| formula | space group | theory | metalens zone efficiency at 532 nm [%] |
|---|---|---|---|
| Cu$_2$MgSnTe$_4$ | I$\bar{4}$2m, No. 121 | Meep, on r²SCAN with the gap of HSE06 | 14 |